Computed values

| crystal | space group | theory | result |
|---|---|---|---|
| Rh$_{2}$MgGe$_{2}$ | #11 | r2SCAN | unit cell volume (Z = 2) 161.2 Å³ |
| Au$_{2}$Li | #63 | r2SCAN | unit cell volume (Z = 4) 193.3 Å³ |
| BaPtP | P213 | r2SCAN | unit cell volume (12 atoms) 283.7 Å³; volume per atom 23.64 Å³ |
| Ge$_{8}$SiC$_{7}$ | #156 | r2SCAN+rVV10 | unit cell volume 218.2 Å³; number of atoms in the cell 16; volume per atom 13.64 Å³ |